orthorhombic Zr3O3N2 (Cmc21)
functional: r2SCAN meta-GGA
bulk modulus divided by modulus of rigidity: 2.56
longitudinal sound velocity: 7.43 km s⁻¹
transverse sound velocity: 3.77 km s⁻¹
mean acoustic wave velocity: 4.22 km s⁻¹
Debye temperature TD: 517 K
minimum lattice contribution to the thermal conductivity: 1.4 W/mK

La(0001) [P63/mmc] contact to Si3N4(0001) [P63/m]
functional: r2SCAN+rVV10 with HSE06 band edges
remark: this method failed a lab check: a barrier's change between two metals on one substrate
n-type SBH: 3.51 eV
p-type SBH: 2.28 eV

tetragonal Na3H2At (I4/mmm), biaxial ε∥ = +2%, (001) plane
functional: r2SCAN meta-GGA
minimum optical phonon frequency ω_min at the Γ point (imaginary modes negative): 58.04 cm-1
⟨ε∞⟩: 3.385
long-wavelength refractive index n∞ averaged over polarisation directions: 1.840
optical anisotropy Δn (ne − no): 0.006

rhombohedral FeMn3Si4 (R3)
functional: r2SCAN meta-GGA
stiffness matrix element C11: 332 GPa
stiffness matrix element C12: 111 GPa
stiffness matrix element C13: 122 GPa
stiffness matrix element C33: 343 GPa
stiffness matrix element C44: 120 GPa
stiffness matrix element C14: 16.7 GPa